Q: What does PBEsol give for Ba₂MgH₆ in P-3m1, #164?
A: The lowest optical phonon at the zone centre (negative if imaginary) is 102.4 cm⁻¹, the mean linear thermal expansion coefficient at 300 K is 16.23 10⁻⁶/K, the thermal expansion coefficient across the c axis at 300 K is 19.17 10⁻⁶/K, the thermal expansion coefficient along the c axis at 300 K is 10.34 10⁻⁶/K, the mean Grüneisen parameter at 300 K is 1.235 and the heat capacity at constant pressure at 300 K is 124.83 J/(mol K).

Task: estimate the r2SCAN, harmonic, at constant volume result for V₂MnB₂ in P4/mbm, #127.
Answer: harmonic heat capacity at 298 K by r2SCAN 89.0 J/(mol K)

Q: What does r²SCAN give for BaLa₂ZnS₅ in I4/mcm, #140?
A: The isochoric heat capacity (50 K) is 75.6 J/(mol K), the isochoric heat capacity (100 K) is 146.7 J/(mol K), the isochoric heat capacity (200 K) is 196.2 J/(mol K), the isochoric heat capacity (298 K) is 210.6 J/(mol K), the isochoric heat capacity (600 K) is 220.5 J/(mol K) and the isochoric heat capacity (1000 K) is 223.2 J/(mol K).

Task: estimate the PBEsol+DMFT result for iron monoboride (FeB) in P-6m2, #187.
Answer: electronic heat capacity coefficient γ 2.680 mJ/(mol K²)
Experiment gives FeB (Pnma) a Sommerfeld coefficient of 10.33 mJ/(mol K²).

Task: estimate the PBEsol, harmonic result for Ba₂ScSbO₆ in Fm-3m, #225.
Answer: ratio of the lowest phonon gap's upper edge to its lower (1 if there is no gap) by PBEsol 1.13, zero-point energy by PBEsol 56.2 meV per atom, vibrational entropy at 298 K by PBEsol 230 J/(mol K) and frequency of the octahedra's tilt (negative if imaginary) by PBEsol 102 cm⁻¹

Q: What does r²SCAN give for SrCuSn in Imm2, #44?
A: The energy above hull is 81 meV/atom, the cohesive energy is 3.43 eV/atom, the states at Fermi level is 0.39 per eV per atom, the unenhanced Sommerfeld coefficient is 2.73 mJ/(mol K²), the density is 6.03 g/cm³ and the formation energy with spin-orbit coupling is -0.449 eV/atom.

Q: What does r2SCAN+rVV10 give for Y₄SnTe₂Se in P2/m, #10?
A: The energy above hull is 19 meV/atom, the cohesive energy is 5.13 eV/atom, the states at Fermi level is 0.37 per eV per atom, the unenhanced Sommerfeld coefficient is 6.88 mJ/(mol K²), the density is 5.99 g/cm³ and the formation energy with spin-orbit coupling is -1.562 eV/atom.

Q: What does r²SCAN give for Sr₃SeO₆ in P2₁/c, #14?
A: The vibrational entropy (50 K) is 20 J/(mol K), the vibrational entropy (100 K) is 66 J/(mol K), the vibrational entropy (200 K) is 154 J/(mol K), the vibrational entropy (298 K) is 226 J/(mol K), the vibrational entropy (600 K) is 379 J/(mol K) and the vibrational entropy (1000 K) is 501 J/(mol K).

Q: What does r²SCAN give for potassium tetrafluorocuprate(II) (K2CuF4) in Cmce, #64?
A: The vibrational entropy (50 K) is 20.3 J/(mol K), the vibrational entropy (100 K) is 69.3 J/(mol K), the vibrational entropy (200 K) is 153.3 J/(mol K), the vibrational entropy (298 K) is 213.5 J/(mol K), the vibrational entropy (600 K) is 329.0 J/(mol K) and the vibrational entropy (1000 K) is 416.5 J/(mol K).

Task: estimate the r²SCAN result for AuAl:Cu (4 Cu_Au per 12 Au sites) (remark: it fails the test of stability).
Answer: volume change on forming from the elements 1.38 %, heat of formation -0.312 eV/atom and energy above competing phases 0.074 eV/atom

Task: estimate the PBEsol+DMFT result for V₂WSi₆ in C222, #21.
Answer: electronic heat capacity coefficient γ 12.402 mJ/(mol K²)

Q: What does PBEsol+DMFT give for Ti₂ZnAl₃ in P6₃/mmc, #194 (same cell size and shape as Sc₂ZnAl₃)?
A: The electronic heat capacity coefficient γ is 13.080 mJ/(mol K²).

Q: What does PBEsol+DMFT give for Ru₄FeAl₃ in P4/mmm, #123 (uniaxial [001] strain of -2.25%)?
A: The electronic heat capacity coefficient γ is 22.320 mJ/(mol K²).

Q: What does r²SCAN give for Y₇SbS₅ in Cmcm, #63?
A: The energy above hull is 4 meV/atom, the cohesive energy is 5.52 eV/atom, the states at Fermi level is 0.57 per eV per atom, the unenhanced Sommerfeld coefficient is 17.6 mJ/(mol K²), the density is 5.02 g/cm³ and the formation energy with spin-orbit coupling is -1.967 eV/atom.

Q: What does PBEsol+DMFT give for B2 cobalt aluminide (CoAl) in Pm-3m, #221?
A: The electronic heat capacity coefficient γ is 2.094 mJ/(mol K²).

Task: estimate the r²SCAN result for Ga₄SnS₇ in Pc, #7.
Answer: isochoric heat capacity (50 K) 77 J/(mol K), isochoric heat capacity (100 K) 154 J/(mol K), isochoric heat capacity (200 K) 238 J/(mol K), isochoric heat capacity (298 K) 268 J/(mol K), isochoric heat capacity (600 K) 290 J/(mol K) and isochoric heat capacity (1000 K) 296 J/(mol K)